Computed values

Crystal, Symmetry, Functional, Result
C₅H₆N₂O₂S, "P1̄, triclinic", r2SCAN+rVV10, effective electron mass at 7° to the [011] direction 2.4 m_e; effective electron mass at 19° to the [110] direction 3.1 m_e; effective electron mass at 23° to the [11̄1] direction 11 m_e
Zr₂N₂Te, "Immm, orthorhombic", r2SCAN, electron effective mass along the b axis 0.31 m_e; electron m* (∥ a) 0.32 m_e
Cs₃InAs₂, "Ibam, orthorhombic", r2SCAN+rVV10, electron m* (∥ a) 0.20 m_e; effective electron mass in the c direction 0.23 m_e; electron effective mass along the b axis 0.24 m_e
CsTlZnBr₄, "P2₁/m, monoclinic", r2SCAN+rVV10, electron effective mass along the b axis 0.52 m_e; electron effective mass at 4° from the a axis 0.54 m_e; electron effective mass at 4° from the normal to the ab plane 2.6 m_e
CsCuAlF₆, "Imma, orthorhombic", r2SCAN, electron m* (∥ a) 7.5 m_e
MgMn₅Cr(PO₄)₆, "P1, triclinic", r2SCAN+U, effective electron mass at 3° to the [011] direction 8.7 m_e; effective electron mass at 4° to the [011̄] direction 16 m_e
K3SrCd2Cl9, P-3m1, r2SCAN+rVV10, effective mass of conduction electrons within the a–b plane 0.35 m_e; effective electron mass in the c direction 0.55 m_e
Bi₄CdS₇, "Cm, monoclinic", r2SCAN+rVV10, electron effective mass along the b axis 0.15 m_e; electron m* (∥ a) 0.27 m_e; effective mass of electrons along the ab-plane normal 21 m_e